Simulation summary

HoNi4Au (F-43m) by r2SCAN meta-GGA → energy above hull 16 meV/atom, states at Fermi level 0.83 per eV per atom, unenhanced Sommerfeld coefficient 11.70 mJ/(mol K²), density 12.1 g/cm³, net moment without 4f moments 1.36 μB per formula unit, formation energy with spin-orbit coupling -0.384 eV/atom
Er2Au2In (P4/mbm) by r2SCAN meta-GGA (remark: 4f levels left out) → energy above hull 0.0 meV/atom, states at Fermi level 0.55 per eV per atom, unenhanced Sommerfeld coefficient 6.40 mJ/(mol K²), density 12.39 g/cm³, formation energy with spin-orbit coupling -0.939 eV/atom
La3Y2Mg (P4/mmm) by r2SCAN meta-GGA → energy above hull 38 meV/atom, cohesive energy 3.64 eV/atom, states at Fermi level 0.83 per eV per atom, unenhanced Sommerfeld coefficient 11.70 mJ/(mol K²), density 4.94 g/cm³
La8In (C2/m) by r2SCAN meta-GGA → energy above hull 35 meV/atom, cohesive energy 3.90 eV/atom, states at Fermi level 1.32 per eV per atom, unenhanced Sommerfeld coefficient 28.08 mJ/(mol K²), density 6.47 g/cm³
PdPt12Cu3 (P4/mmm) by r2SCAN meta-GGA → energy above hull 0.0 meV/atom, cohesive energy 5.36 eV/atom, states at Fermi level 0.83 per eV per atom, unenhanced Sommerfeld coefficient 31.4 mJ/(mol K²), density 18.75 g/cm³, formation energy with spin-orbit coupling -0.103 eV/atom
MoSi2 (P4/mmm) by PBEsol+DMFT → electronic heat capacity coefficient γ 4.491 mJ/(mol K²); vs lab value: MoSi2 (I4/mmm): Sommerfeld coefficient = 0.57 mJ/(mol K²) (low-temperature specific heat)
In2BP3O12 (P63/m) by r2SCAN meta-GGA → isochoric heat capacity (50 K) 49 J/(mol K), isochoric heat capacity (100 K) 117 J/(mol K), isochoric heat capacity (200 K) 216 J/(mol K), isochoric heat capacity (298 K) 279 J/(mol K), isochoric heat capacity (600 K) 378 J/(mol K), isochoric heat capacity (1000 K) 419 J/(mol K)
Ti2Ta4V (P-1) by r2SCAN meta-GGA → energy above hull 81 meV/atom, cohesive energy 6.50 eV/atom, states at Fermi level 1.15 per eV per atom, unenhanced Sommerfeld coefficient 18.90 mJ/(mol K²), density 11.94 g/cm³, formation energy with spin-orbit coupling 0.042 eV/atom
VSn2Se6 (C2/m) by PBEsol+DMFT → electronic heat capacity coefficient γ 34.443 mJ/(mol K²)
YAg4Ga2 (Cmmm) by r2SCAN meta-GGA → energy above hull 65 meV/atom, cohesive energy 3.31 eV/atom, states at Fermi level 0.47 per eV per atom, unenhanced Sommerfeld coefficient 7.77 mJ/(mol K²), density 8.27 g/cm³
HfVSn2S8 (P3m1), -0.5% biaxial strain in the (0001) plane by PBEsol+DMFT → electronic heat capacity coefficient γ 50.54 mJ/(mol K²)
Ca3AuSn3 (C2/m) by r2SCAN meta-GGA → energy above hull 0.0 meV/atom, cohesive energy 3.55 eV/atom, states at Fermi level 0.24 per eV per atom, unenhanced Sommerfeld coefficient 3.99 mJ/(mol K²), density 5.79 g/cm³, formation energy with spin-orbit coupling -0.779 eV/atom
MgCo2BiO6 (R3), external pressure of 12 GPa by PBEsol+DMFT → electronic heat capacity coefficient γ 11.82 mJ/(mol K²)
Pd5AuSn4 (Immm) by r2SCAN meta-GGA → energy above hull 90 meV/atom, cohesive energy 4.07 eV/atom, states at Fermi level 0.37 per eV per atom, unenhanced Sommerfeld coefficient 8.6 mJ/(mol K²), density 10.4 g/cm³, formation energy with spin-orbit coupling -0.364 eV/atom
La6ZnSi2 (Immm) by r2SCAN meta-GGA → energy above hull 30 meV/atom, cohesive energy 4.27 eV/atom, states at Fermi level 0.79 per eV per atom, unenhanced Sommerfeld coefficient 16.65 mJ/(mol K²), density 5.80 g/cm³
Ti5N4 (I4/m) by PBEsol+DMFT → electronic heat capacity coefficient γ 14.562 mJ/(mol K²)
a-Fe0.67B0.16Si0.12Ta0.05 by r2SCAN meta-GGA (remark: a learned potential made the glass) → vibrational entropy at 300 K 3.04 k_B per atom, zero-point energy 48.5 meV/atom
D019 TiAl3 by PBEsol+DMFT → electronic heat capacity coefficient γ 6.520 mJ/(mol K²)
melt-quenched amorphous Te0.88Ge0.06Sb0.06 by r²SCAN+rVV10 (remark: a learned potential made the glass) → vibrational entropy at 300 K 6.16 k_B per atom, zero-point energy 16.7 meV/atom
Ca3Mg11 (Immm) by r2SCAN meta-GGA → energy above hull 81 meV/atom, cohesive energy 1.79 eV/atom, states at Fermi level 0.57 per eV per atom, unenhanced Sommerfeld coefficient 18.8 mJ/(mol K²), density 1.68 g/cm³
RhAu3 (Pm-3m) by DFT (PBEsol) → mean linear thermal expansion coefficient at 300 K 11.86 10⁻⁶/K, mean Grüneisen parameter at 300 K 2.752, heat capacity at constant pressure at 300 K 102.48 J/(mol K), entropy at 298.15 K 171.00 J/(mol K)
Ca2Ag (I4/mcm) by r2SCAN meta-GGA → energy above hull 15 meV/atom, cohesive energy 2.56 eV/atom, states at Fermi level 0.76 per eV per atom, unenhanced Sommerfeld coefficient 5.37 mJ/(mol K²), density 3.35 g/cm³
HfZrFe4 (F-43m) by r²SCAN, quasi-harmonic to first order, at constant pressure, with the electrons' part, if any → heat capacity at constant pressure at 300 K by r2SCAN 142.2 J/(mol K)
NiPdIn4 (I4/mcm) by r2SCAN meta-GGA → energy above hull 72 meV/atom, cohesive energy 3.34 eV/atom, states at Fermi level 0.43 per eV per atom, unenhanced Sommerfeld coefficient 6.12 mJ/(mol K²), density 8.79 g/cm³
BaRhPt (Imma) by r2SCAN meta-GGA → energy above hull 32 meV/atom, cohesive energy 4.95 eV/atom, states at Fermi level 0.49 per eV per atom, unenhanced Sommerfeld coefficient 3.45 mJ/(mol K²), density 11.68 g/cm³, formation energy with spin-orbit coupling -0.541 eV/atom
PdAg2F5 (C2/m) by PBEsol+DMFT → electronic heat capacity coefficient γ 31.008 mJ/(mol K²)
Sr3V2O3S4 (P63) by r2SCAN meta-GGA → vibrational entropy (50 K) 36 J/(mol K), vibrational entropy (100 K) 112 J/(mol K), vibrational entropy (200 K) 245 J/(mol K), vibrational entropy (298 K) 341 J/(mol K), vibrational entropy (600 K) 533 J/(mol K), vibrational entropy (1000 K) 680 J/(mol K)
Ta2CrCo20B6 (Fm-3m) by a learned potential, harmonic, at constant volume, without any electrons' part, on a structure that the potential relaxed and DFT didn't → harmonic heat capacity at 298 K by a learned potential 606 J/(mol K)
VO2 (Pnma) by r²SCAN+U → vibrational entropy (50 K) 3.0 J/(mol K), vibrational entropy (100 K) 11.7 J/(mol K), vibrational entropy (200 K) 32.4 J/(mol K), vibrational entropy (298 K) 51.3 J/(mol K), vibrational entropy (600 K) 94.2 J/(mol K), vibrational entropy (1000 K) 130.2 J/(mol K); vs lab value: VO2 (alpha, monoclinic, P21/c): standard entropy = 51.5 J/(mol K) (298 K)
AlGa3P3As (Pm) by DFT (PBEsol) → lowest optical phonon at the zone centre (negative if imaginary) 62.06 cm⁻¹, mean linear thermal expansion coefficient at 300 K 4.842 10⁻⁶/K, mean Grüneisen parameter at 300 K 0.673, heat capacity at constant pressure at 300 K 175.84 J/(mol K), entropy at 298.15 K 212.32 J/(mol K)
PtAu2ZrO5 (Pmn21) by PET-OMat, harmonic, on a structure that the potential relaxed and DFT didn't → ratio of the lowest phonon gap's upper edge to its lower (1 if there is no gap) by a learned potential 1, zero-point energy by a learned potential 58.1 meV per atom, vibrational entropy at 298 K by a learned potential 226.8 J/(mol K)
HfZnP (P3m1) by PET-MAD, harmonic, on a structure that the potential relaxed and DFT didn't → ratio of the lowest phonon gap's upper edge to its lower (1 if there is no gap) by a learned potential 1.12, zero-point energy by a learned potential 36.1 meV per atom, vibrational entropy at 298 K by a learned potential 97.2 J/(mol K)